Calculated properties

Task: estimate the BEEF-vdW result for Ir3Co4 (space group Immm) (remark: doubtful).
Answer: cell volume V (14 atoms) 175.7 Å³